Q: What does DFT-r2SCAN give for CaMgNiH4 [P213]?
A: The volume is 10.7 Å3/atom.

Task: estimate the DFT-r2SCAN result for CsAsF<sub>4</sub> [P2<sub>1</sub>, No. 4].
Answer: ω<sub>LO</sub>,max 652 cm⁻¹